First-principles data

CdMnO₃ [No. 148] was studied in HSE06, where its calculated band-gap energy equals 3.1 eV.

PdCu₁₅ [No. 187] was studied in GGA-PBEsol, where its calculated band-gap energy equals 0.0 eV.

Within HSE12s, C₃H₉ClSi [No. 11] is found to have a calculated band-gap energy of 7.3 eV.

Within r²SCAN, La₃Ga₂Ge₄ [No. 12] is found to have a calculated band-gap energy of 0.0 eV.